Simulation summary

Fe3Ho2Si5 [P4/mnc, no. 128] / r2SCAN meta-GGA / bulk modulus 138 GPa
Co7Mo [Pmmm, no. 47] / SevenNet-0 (machine-learned potential) / bulk modulus 223 GPa
AgRbTe3Zr [P2_1/m, no. 11] / r2SCAN meta-GGA / bulk modulus 23 GPa
Pd2W [Immm, no. 71] / r2SCAN meta-GGA / bulk modulus 262 GPa
GdTe3 [Cmcm, no. 63] / r²SCAN+rVV10 / bulk modulus 46 GPa
AgTe7 [C2] / r²SCAN+rVV10 / bulk modulus 25 GPa
CSnTaTi [P-6m2, no. 187] / r2SCAN meta-GGA / bulk modulus 167 GPa
O5Pb2W [C2/m, no. 12] / r²SCAN+U / bulk modulus 35 GPa
AlNbNiTa [F-43m, no. 216] / r2SCAN meta-GGA / bulk modulus 164 GPa
InNb2Ru2 [Cmcm, no. 63] / r2SCAN meta-GGA / bulk modulus 209 GPa
CuInNbZn [Pmmm, no. 47] / r2SCAN meta-GGA / bulk modulus 134 GPa
B16SSe15 [Cm, no. 8] / r²SCAN+D4 / bulk modulus 49 GPa
LaO9Sb3 [Cmcm, no. 63] / r²SCAN+D4 / bulk modulus 153 GPa
LuTi2InC [P4/mmm] / HSE06 hybrid DFT / bulk modulus 133 GPa
Ca3MgO8Si2 [P2_1/c, no. 14] / r2SCAN meta-GGA / bulk modulus 111 GPa
BiIrSe3 [Pnma, no. 62] / r²SCAN+rVV10 / bulk modulus 58 GPa
Ni12Sc3V [P4/mmm, no. 123] / r2SCAN meta-GGA / bulk modulus 177 GPa
AlCeNi [P-62m, no. 189] / r2SCAN meta-GGA / bulk modulus 97 GPa
HoMoO4Br [P-1] / r2SCAN meta-GGA / bulk modulus 52 GPa
HfZr3Cu2 [P4mm] / r2SCAN meta-GGA / bulk modulus 117 GPa
α-O5V2 / r²SCAN+rVV10 / bulk modulus 79 GPa; vs measured: bulk modulus = 50 GPa
PuB12 [Fm-3m] / r2SCAN meta-GGA / bulk modulus 224 GPa
CaIrO8Zr2 [Cmmm, no. 65] / r2SCAN meta-GGA / bulk modulus 185 GPa
MgCd3Nb4Bi4 [Amm2] / PET-OMat-S (machine-learned potential) / bulk modulus 65 GPa
CaO6P2Rb2 [R-3m, no. 166] / r2SCAN meta-GGA / bulk modulus 71 GPa
IrMoO6 [Pn-3, no. 201] / r²SCAN+U / bulk modulus 53 GPa
Co2CrZn [P4/mmm, no. 123] / r2SCAN meta-GGA / bulk modulus 142 GPa
CoMo2P4V [P-3m1, no. 164] / r2SCAN meta-GGA / bulk modulus 186 GPa
Ti4AuZnC2 [P-6m2] / r2SCAN meta-GGA / bulk modulus 149 GPa
ThNi [Pnma] / r2SCAN meta-GGA / bulk modulus 83 GPa
ZrS3 [P21/m] / r²SCAN+U+rVV10 / bulk modulus 43 GPa
Bi3Sb6Sn [P1, no. 1] / r²SCAN+rVV10 / bulk modulus 36 GPa